BaRh2Ge2As4 [Pc] by r2SCAN => magnetic moment 0.00 μB/atom
C12H8N2O6S [Pmn2_1] by r2SCAN+rVV10 => average net Bader charge per C atom 0.02 e, average net Bader charge per H atom 0.13 e, average net Bader charge per O atom -0.79 e, average net Bader charge per N atom 0.38 e, average net Bader charge per S atom 2.67 e